When ordered Hf<sub>0.5</sub>Zr<sub>0.5</sub>N (R-3m) is calculated with phonons alone in PBEsol, at 300 K, the electronic mean free path ℓ at room temperature is 6.0 nm.
When intermetallic CaCu<sub>5</sub> (P6/mmm) is calculated with phonons alone in PBEsol, at 300 K, the electronic mean free path ℓ at room temperature is 18.7 nm.